Within revPBE, orthorhombic MgCdSSe in Pmm2, No. 25 is found to have a unit-cell volume of 109.8 Å³ and a number of formula units Z of 1.
Mg5SeS4 in R3m was studied in HSE06+D3, where its unit-cell volume (hexagonal axes) equals 518.7 Å³ and its number of formula units Z equals 3.
Within EAM (force field), rhombohedral CoPt2Ni in R-3m, No. 166 is found to have a unit-cell volume (hexagonal axes, 12 atoms) of 153.4 Å³.
Within r²SCAN, tetragonal VRh6Sn in P4/mmm, No. 123 is found to have a unit-cell volume of 114.1 Å³ and a number of atoms in the cell of 8.